DFT results

CoP3O9 (P212121)
functional: r²SCAN+U
average volume of cobalt atoms by Bader partitioning: 7.5 Å³
average volume of phosphorus atoms by Bader partitioning: 2.8 Å³
average volume of oxygen atoms by Bader partitioning: 14.9 Å³

Cl8 Cs1 Ga2 Rb1 (R-3)
functional: r²SCAN+rVV10
average volume of cesium atoms by Bader partitioning: 37.7 Å³
average volume of rubidium atoms by Bader partitioning: 29.8 Å³
average volume of gallium atoms by Bader partitioning: 10.9 Å³
average volume of chlorine atoms by Bader partitioning: 35.0 Å³

Ag2 In1 Mg4 Pd1 (R-3m)
functional: r2SCAN
average volume of magnesium atoms by Bader partitioning: 6.3 Å³
average volume of palladium atoms by Bader partitioning: 31.4 Å³
average volume of silver atoms by Bader partitioning: 28.8 Å³
average volume of indium atoms by Bader partitioning: 33.1 Å³

Al3 N3 Ti4 V2 (C2/c)
functional: r2SCAN
average volume of titanium atoms by Bader partitioning: 9.9 Å³
average volume of vanadium atoms by Bader partitioning: 11.2 Å³
average volume of aluminum atoms by Bader partitioning: 18.8 Å³
average volume of nitrogen atoms by Bader partitioning: 10.5 Å³

Cu1 Pt9 Zr2 (P4/mmm)
functional: r2SCAN
average volume of zirconium atoms by Bader partitioning: 11.3 Å³
average volume of platinum atoms by Bader partitioning: 17.2 Å³
average volume of copper atoms by Bader partitioning: 10.4 Å³

K1 Na1 Pa1 Te3 (P21/m)
functional: r²SCAN+rVV10
average volume of potassium atoms by Bader partitioning: 21.8 Å³
average volume of sodium atoms by Bader partitioning: 10.7 Å³
average volume of protactinium atoms by Bader partitioning: 23.9 Å³
average volume of tellurium atoms by Bader partitioning: 51.3 Å³

Au2 Cu1 Mg8 (Immm)
functional: r2SCAN
average volume of magnesium atoms by Bader partitioning: 7.8 Å³
average volume of copper atoms by Bader partitioning: 46.4 Å³
average volume of gold atoms by Bader partitioning: 50.9 Å³

LaAu7Ga5 (Imm2)
functional: r2SCAN
average volume of lanthanum atoms by Bader partitioning: 20.4 Å³
average volume of gold atoms by Bader partitioning: 21.4 Å³
average volume of gallium atoms by Bader partitioning: 13.4 Å³